Calculated properties

formula  space group  theory  ΔE$_{f}$ [eV atom⁻¹]
C$_{8}$CoLa$_{6}$Rh  P$\bar{1}$, No. 2  MACE-MPA-0 (machine-learned potential)  -0.35
C$_{4}$H$_{12}$GaNO  P2$_{1}$/c, No. 14  r2SCAN+rVV10  -0.21